First-principles data

Task: estimate the r2SCAN+rVV10 result for Cs₂KCa₂Br₇ (cesium potassium calcium bromide) [I4/mmm, No. 139].
Answer: formation energy from the elements -2.17 eV atom⁻¹

Q: What does r2SCAN give for ordered Sr₀.₈Ca₀.₂S [I4/mmm, No. 139]?
A: The frequency of the lowest Γ-point optical mode (negative values denote imaginary frequencies) is 55.66 cm⁻¹, the Tr(κL)/3 at 300 K is 7.792 W/(m K), the phonon thermal conductivity κph in the plane normal to c at 300 K is 8.693 W/(m K) and the isotropic average of the lattice thermal conductivity tensor at 300 K in the absence of isotopic disorder is 7.854 W/(m K).

Q: What does r2SCAN give for CaLaPt₈B₂ (calcium lanthanum platinum boride) [P6/mmm, No. 191]?
A: The N(EF) is 0.30 per eV per atom.

Q: What does PET-MAD-S 1.6 (machine-learned potential) give for BaLaPd2P2 [P-3m1] (at 3 GPa)?
A: The frequency of the lowest Γ-point optical mode (negative values denote imaginary frequencies) is 79.95 cm⁻¹.

Q: What does r2SCAN give for Cd2 O5 Te1 [C2/c, No. 15]?
A: The formation energy from the elements is -1.25 eV atom⁻¹.

Task: estimate the r2SCAN result for SrCo₄In₂Ge₄ (strontium cobalt indium germanide) [I4̄2m, No. 121].
Answer: magnitude of e²qQ/h at the Co site 41.2 MHz, highest nuclear quadrupole resonance frequency of cobalt 8.84 MHz, principal EFG component Vzz at the In site -20.1 ×10²¹ V/m², indium electric field gradient (EFG) asymmetry parameter 0.63, magnitude of e²qQ/h at the In site 375 MHz and highest nuclear quadrupole resonance frequency of indium 60.4 MHz

Q: What does r2SCAN with HSE06 band edges give for copper-site magnesium (Mg_Cu) in chalcopyrite CuBSe₂ [I4̄2d, No. 122] (growth conditions giving the lowest defect formation energy)?
A: The defect formation energy ΔHD,q (q = +1, EF = EV) is 0.69 eV and the defect formation energy ΔHD,q (q = 0, EF = EV) is 2.93 eV.

Task: estimate the r2SCAN+U result for C1 Na1 O5 Pu1 [P6₃/mmc, No. 194].
Answer: net magnetic moment μ 0.00 μB per atom

Q: What does PET-OMat-S (machine-learned potential) give for Te substituting for Cl (site 1 of 3) in CsAlCl4 [Pnma] (1 in 32)?
A: The substitutional energy is 3.37 eV.

Task: estimate the r2SCAN result for intermetallic CaY₃In₂ [Pmma, No. 51].
Answer: calculated bandgap energy 0.00 eV

Q: What does r2SCAN+rVV10 give for Cr1 S4 Te1 [P2/m, No. 10] (T = 600 K)?
A: The κ-weighted median phonon group velocity for transport along the least conductive direction is 1.5 km/s and the median τph (heat carriers, lowest-κ direction) is 32 ps.

Task: estimate the r2SCAN result for intermetallic Ba₂PdPt [P2₁/m, No. 11].
Answer: volume 30.1 Å³ per atom

Q: What does r2SCAN+rVV10 give for La3RuBi [Pm]?
A: The net magnetic moment μ is 0.00 μB per atom.

Q: What does r2SCAN give for intermetallic SrCa₃Ni₁₃ [R3m, No. 160]?
A: The K0 is 106 GPa.

Q: What does HSE06 give for Ge2 Nb3 Si1 W3 [P6̄2m, No. 189]?
A: The elastic constant C33 is 348.1 GPa, the elastic constant C44 is 144.8 GPa, the ν_VRH is 0.283, the polycrystalline longitudinal sound velocity is 5.877 km/s, the transverse elastic wave velocity in the polycrystal is 3.235 km/s and the θD from elastic constants is 429.4 K.

Q: What does PBEsol give for 2H-Ag?
A: The electronic DOS in a window of about ±0.4 eV centered on the Fermi energy is 0.277 states/eV per atom, the highest zone-center phonon frequency of the computed cell is 178.1 cm⁻¹, the ħω_p (directional average) is 9.044 eV, the free-carrier plasma energy in the ab plane is 9.024 eV, the bare c-axis plasma frequency ωp,c is 9.085 eV and the mean ρ0 × λ over crystal directions is 8.242 10⁻¹⁶ Ω m².
Experiment gives Ag (Fm-3m) a plasma energy of 9.17 eV (Drude fit to measured dielectric function), a plasma energy of 9 eV and a plasma energy of 9.1 eV (300 K, infrared Drude fit).